{"formula": "Cs2AuAs", "sg": "Cmcm", "xc": "r2SCAN", "unit cell volume [Å³]": 593.2, "number of formula units Z": 4}
{"formula": "Sc2RuIr", "sg": "Fm-3m", "xc": "r2SCAN", "unit-cell volume (16 atoms) [Å³]": 262.6}